Computed values

Compound	Symmetry	Method	Result
RhTeBr	P3m1	rVV10	enthalpy of formation -0.5 eV atom⁻¹
FeMnSbO₆	P4₂nm	r2SCAN+U	root-mean-square displacement of oxygen along the c axis at 298 K 0.061 Å; root mean square atomic displacement (O, ⊥ c, 298 K) 0.073 Å